Within PBEsol+DMFT at 600 K, Ni4O8Y (R-3m, rhombohedral) (double counting: following, bands: pbesol, kelvin: 600) is found to have a magnetic-ion share of the DMFT DOS at the gap edge where that share is smaller (0 if gapless or if a wide band sets the gap) of 0.00 %. Within r²SCAN+DMFT at 600 K, F6MgMn2 (P4_2/mnm, tetragonal) (double counting: following, bands: r2scan, kelvin: 600) is found to have a magnetic-ion share of the DMFT DOS at the gap edge where that share is smaller (0 if gapless or if a wide band sets the gap) of 87 %. Ti6AuGa5 (Immm) was studied in r²SCAN+DMFT at 600 K with a fixed double counting, where its magnetic-ion share of the DMFT DOS at the gap edge where that share is smaller (0 if gapless or if a wide band sets the gap) equals 0.00 %. Within PBEsol+DMFT at 600 K with a fixed double counting, Cr2FeP3 (P2_1/c, monoclinic) (double counting: fixed, bands: pbesol, kelvin: 600) is found to have a magnetic-ion share of the DMFT DOS at the gap edge where that share is smaller (0 if gapless or if a wide band sets the gap) of 0.00 %. Li4Fe3CoAs4 (Pban) was studied in r²SCAN+DMFT at 600 K with a fixed double counting, where its magnetic-ion share of the DMFT DOS at the gap edge where that share is smaller (0 if gapless or if a wide band sets the gap) equals 0.00 %. cubic perovskite BaMoO3 (Pm-3m, cubic) was studied in PBEsol+DMFT at 600 K, where its magnetic-ion share of the DMFT DOS at the gap edge where that share is smaller (0 if gapless or if a wide band sets the gap) equals 0.00 %. Within PBEsol+DMFT at 600 K with a fixed double counting, BaCuFeO5Y (P4mm, tetragonal) (double counting: fixed, kelvin: 600) is found to have a magnetic-ion share of the DMFT DOS at the gap edge where that share is smaller (0 if gapless or if a wide band sets the gap) of 0.00 %. Within r²SCAN+DMFT at 600 K with a fixed double counting, Ga2Mn9SiTi6 (P-3m1, trigonal) (double counting: fixed, bands: r2scan, kelvin: 600) is found to have a magnetic-ion share of the DMFT DOS at the gap edge where that share is smaller (0 if gapless or if a wide band sets the gap) of 0.00 %. As4Fe3Ni (Pm, monoclinic) was studied in PBEsol+DMFT at 600 K with a fixed double counting, where its magnetic-ion share of the DMFT DOS at the gap edge where that share is smaller (0 if gapless or if a wide band sets the gap) equals 0.00 %. cubic perovskite BaNbO3 was studied in r²SCAN+DMFT at 600 K, where its magnetic-ion share of the DMFT DOS at the gap edge where that share is smaller (0 if gapless or if a wide band sets the gap) equals 0.00 %.